Computed values

We ran r2SCAN+U on LiNbO3-type LiUO3 and found that its isochoric molar heat capacity at 50 K is 19.0 J/(mol K), its isochoric molar heat capacity at 100 K is 44.5 J/(mol K), its isochoric molar heat capacity at 200 K is 82.5 J/(mol K), its isochoric molar heat capacity at 298 K is 100.5 J/(mol K), its isochoric molar heat capacity at 600 K is 117.5 J/(mol K) and its isochoric molar heat capacity at 1000 K is 122.0 J/(mol K). We ran r2SCAN on MnAl2Se3S (space group #1) and found that its isochoric molar heat capacity at 50 K is 47.6 J/(mol K), its isochoric molar heat capacity at 100 K is 93.8 J/(mol K), its isochoric molar heat capacity at 200 K is 140.0 J/(mol K), its isochoric molar heat capacity at 298 K is 156.8 J/(mol K), its isochoric molar heat capacity at 600 K is 170.1 J/(mol K) and its isochoric molar heat capacity at 1000 K is 172.9 J/(mol K). We ran r2SCAN+rVV10 on Cs2PbO2 (space group P-1) and found that its isochoric molar heat capacity at 50 K is 58.0 J/(mol K), its isochoric molar heat capacity at 100 K is 83.5 J/(mol K), its isochoric molar heat capacity at 200 K is 106.0 J/(mol K), its isochoric molar heat capacity at 298 K is 115.0 J/(mol K), its isochoric molar heat capacity at 600 K is 122.0 J/(mol K) and its isochoric molar heat capacity at 1000 K is 123.5 J/(mol K). We ran r2SCAN on LiCuF4 (space group #14) and found that its isochoric molar heat capacity at 50 K is 23.4 J/(mol K), its isochoric molar heat capacity at 100 K is 58.8 J/(mol K), its isochoric molar heat capacity at 200 K is 101.4 J/(mol K), its isochoric molar heat capacity at 298 K is 121.8 J/(mol K), its isochoric molar heat capacity at 600 K is 141.6 J/(mol K) and its isochoric molar heat capacity at 1000 K is 146.4 J/(mol K). When PbMgO3 (space group #161) is calculated with r2SCAN, the isochoric molar heat capacity at 50 K is 13.5 J/(mol K), the isochoric molar heat capacity at 100 K is 36.5 J/(mol K), the isochoric molar heat capacity at 200 K is 77.5 J/(mol K), the isochoric molar heat capacity at 298 K is 98.0 J/(mol K), the isochoric molar heat capacity at 600 K is 117.0 J/(mol K) and the isochoric molar heat capacity at 1000 K is 122.0 J/(mol K). We ran r2SCAN+rVV10 on Rb3PS4 (space group Pnma) and found that its isochoric molar heat capacity at 50 K is 80.8 J/(mol K), its isochoric molar heat capacity at 100 K is 127.2 J/(mol K), its isochoric molar heat capacity at 200 K is 164.8 J/(mol K), its isochoric molar heat capacity at 298 K is 180.0 J/(mol K), its isochoric molar heat capacity at 600 K is 193.6 J/(mol K) and its isochoric molar heat capacity at 1000 K is 197.6 J/(mol K). When germanium(II) oxide (GeO) (space group #31) is calculated with r2SCAN+rVV10, the isochoric molar heat capacity at 50 K is 9.2 J/(mol K), the isochoric molar heat capacity at 100 K is 20.2 J/(mol K), the isochoric molar heat capacity at 200 K is 34.2 J/(mol K), the isochoric molar heat capacity at 298 K is 41.0 J/(mol K), the isochoric molar heat capacity at 600 K is 47.2 J/(mol K) and the isochoric molar heat capacity at 1000 K is 49.0 J/(mol K). We ran r2SCAN on Ga2Al3O8 (space group C2/m) and found that its isochoric molar heat capacity at 50 K is 16 J/(mol K), its isochoric molar heat capacity at 100 K is 65 J/(mol K), its isochoric molar heat capacity at 200 K is 162 J/(mol K), its isochoric molar heat capacity at 298 K is 225 J/(mol K), its isochoric molar heat capacity at 600 K is 292 J/(mol K) and its isochoric molar heat capacity at 1000 K is 312 J/(mol K). When Si2Se3S (space group #8) is calculated with r2SCAN+rVV10, the isochoric molar heat capacity at 50 K is 46.2 J/(mol K), the isochoric molar heat capacity at 100 K is 77.4 J/(mol K), the isochoric molar heat capacity at 200 K is 113.4 J/(mol K), the isochoric molar heat capacity at 298 K is 129.6 J/(mol K), the isochoric molar heat capacity at 600 K is 144.0 J/(mol K) and the isochoric molar heat capacity at 1000 K is 147.6 J/(mol K). We ran r2SCAN on BaCuTeO6 (space group #149) and found that its isochoric molar heat capacity at 50 K is 33.3 J/(mol K), its isochoric molar heat capacity at 100 K is 74.7 J/(mol K), its isochoric molar heat capacity at 200 K is 135.9 J/(mol K), its isochoric molar heat capacity at 298 K is 171.0 J/(mol K), its isochoric molar heat capacity at 600 K is 207.9 J/(mol K) and its isochoric molar heat capacity at 1000 K is 217.8 J/(mol K). When Sr11In3Ga4 (space group #225) is calculated with r2SCAN, the isochoric molar heat capacity at 50 K is 270 J/(mol K), the isochoric molar heat capacity at 100 K is 387 J/(mol K), the isochoric molar heat capacity at 200 K is 432 J/(mol K), the isochoric molar heat capacity at 298 K is 441 J/(mol K), the isochoric molar heat capacity at 600 K is 446 J/(mol K) and the isochoric molar heat capacity at 1000 K is 448 J/(mol K). We ran r2SCAN+rVV10 on CsRb4K3I8 (space group #166) and found that its isochoric molar heat capacity at 50 K is 293 J/(mol K), its isochoric molar heat capacity at 100 K is 366 J/(mol K), its isochoric molar heat capacity at 200 K is 390 J/(mol K), its isochoric molar heat capacity at 298 K is 395 J/(mol K), its isochoric molar heat capacity at 600 K is 398 J/(mol K) and its isochoric molar heat capacity at 1000 K is 398 J/(mol K). When KH4F5 (space group I41/a) is calculated with r2SCAN, the isochoric molar heat capacity at 50 K is 58 J/(mol K), the isochoric molar heat capacity at 100 K is 100 J/(mol K), the isochoric molar heat capacity at 200 K is 135 J/(mol K), the isochoric molar heat capacity at 298 K is 157 J/(mol K), the isochoric molar heat capacity at 600 K is 194 J/(mol K) and the isochoric molar heat capacity at 1000 K is 214 J/(mol K). We ran r2SCAN on V6Si5 (space group #72) and found that its isochoric molar heat capacity at 50 K is 19 J/(mol K), its isochoric molar heat capacity at 100 K is 91 J/(mol K), its isochoric molar heat capacity at 200 K is 191 J/(mol K), its isochoric molar heat capacity at 298 K is 230 J/(mol K), its isochoric molar heat capacity at 600 K is 262 J/(mol K) and its isochoric molar heat capacity at 1000 K is 270 J/(mol K). When MnCr2Se4 (space group C2/m) is calculated with r2SCAN, the isochoric molar heat capacity at 50 K is 46.2 J/(mol K), the isochoric molar heat capacity at 100 K is 109.9 J/(mol K), the isochoric molar heat capacity at 200 K is 152.6 J/(mol K), the isochoric molar heat capacity at 298 K is 164.5 J/(mol K), the isochoric molar heat capacity at 600 K is 172.2 J/(mol K) and the isochoric molar heat capacity at 1000 K is 173.6 J/(mol K). When Ba2La2CoTe2O12 (space group #148) is calculated with r2SCAN+U, the isochoric molar heat capacity at 50 K is 80 J/(mol K), the isochoric molar heat capacity at 100 K is 180 J/(mol K), the isochoric molar heat capacity at 200 K is 310 J/(mol K), the isochoric molar heat capacity at 298 K is 376 J/(mol K), the isochoric molar heat capacity at 600 K is 445 J/(mol K) and the isochoric molar heat capacity at 1000 K is 462 J/(mol K).